First-principles data

DFT (r2SCAN) gives K₃LiCd₂F₉ (space group P3̄m1) a shortest Li–F distance of 2.02 Å, a shortest Cd–F distance of 2.12 Å and a shortest K–F distance of 2.88 Å.
DFT (r2SCAN) predicts that Li₂BeH₄ (space group I4̄2m) has a shortest Be–H distance of 1.42 Å and a shortest Li–H distance of 1.84 Å.
DFT (r2SCAN) predicts that Ta₂W₃Mo₂ (space group C2/m) has a shortest W–Mo distance of 2.74 Å and a shortest Ta–W distance of 2.76 Å.
r2SCAN+rVV10 gives KPdAsS4 (space group I4/mcm) a shortest As–S distance of 2.18 Å, a shortest Pd–S distance of 2.34 Å and a shortest K–S distance of 3.29 Å.